| Crystal | Space group | Case | Functional | Result |
|---|---|---|---|---|
| orthorhombic perovskite YCoO3 | - | - | r2SCAN+U shifted to the HSE06 gap | zero-frequency electronic refractive index 2.34; high-frequency dielectric constant 5.48; index of refraction at 589 nm 2.47; long-wavelength refractive-index anisotropy 0.045; refractive-index anisotropy at 589 nm 0.056; constringence 12 |
| DyTiSi | P4/nmm | non-spin-polarized | r²SCAN | cell volume per atom 20.4 Å^3/atom |